Calculated properties

- Mg1 Sc1 Ta1 (space group #156): revTPSS volume of the conventional unit cell 61.87 Å³, number of formula units Z 1
- Fe1 Pd2 Ti1 (space group #139): PET-OMat-S (machine-learned potential) volume of the conventional unit cell 115.2 Å³, number of atoms in the cell 8